DFT results

With rVV10, we obtain for BiSbSe3 in R3m a volume of the conventional unit cell (hexagonal axes) of 438.0 Å³ and a number of atoms in the cell of 15. With N12, we obtain for KNa2AuO2 in Pnnm a unit cell volume (Z = 2) of 216.2 Å³. With r²SCAN-L, we obtain for ScZrSnC in No. 164 a cell volume V of 145.4 Å³ and a number of formula units Z of 2. With SevenNet-l3i5+D3(BJ) (machine-learned potential), we obtain for antiperovskite Ca₃SnO a unit cell volume (Z = 1) of 109.8 Å³ and a volume per atom of 21.95 Å³. With MS-B86bl, we obtain for CsY₂TlSe₄ in No. 187 a unit-cell volume (8 atoms) of 253.4 Å³. With PET-OMat-S (machine-learned potential), we obtain for ZnSc₄C₂S in No. 187 a unit cell volume (8 atoms) of 132.1 Å³. With DFT (r2SCAN), we obtain for ordered ScSiTe₁.₅Se₁.₅ in No. 1 a unit-cell volume (10 atoms) of 291.5 Å³. Calculations on trigonal elemental selenium in No. 152 with DFT (PBE) (remark: doubtful: it relaxed to a cell whose proportions differ from the given one's by over 8%) yield a volume of the unit cell (3 atoms) of 79.11 Å³ and a volume per atom of 26.37 Å³. Calculations on CaBi₂Se₄ in No. 166 with r²SCAN+rVV10 yield a unit-cell volume (hexagonal axes, Z = 3) of 594.3 Å³ and a volume per atom of 28.30 Å³. With DFT (r2SCAN), we obtain for Nb₄AlGeC₂ in No. 187 a cell volume (8 atoms) of 115.7 Å³. With r²SCAN+rVV10, we obtain for LaFeSi in No. 129 a volume of the conventional unit cell (Z = 2) of 122.0 Å³. With TPSS, we obtain for TiGe₂O₆ in No. 162 a conventional cell volume (Z = 1) of 89.28 Å³ and a volume per atom of 9.920 Å³. With hybrid DFT (HSE06), we obtain for BaMg₄Pb₂Si in No. 123 a unit cell volume (Z = 1) of 216.6 Å³. Calculations on Sc3SiSe2 in Immm with DFT (PBEsol) yield a cell volume (Z = 2) of 236.6 Å³. With r²SCAN+rVV10, we obtain for CsLu₆SbS₁₁ in No. 6 a unit cell volume (19 atoms) of 475.0 Å³. Calculations on LuGa₂Ge₂ in No. 139 with DFT (PBEsol) yield a unit-cell volume of 196.7 Å³, a number of atoms in the cell of 10 and a volume per atom of 19.67 Å³.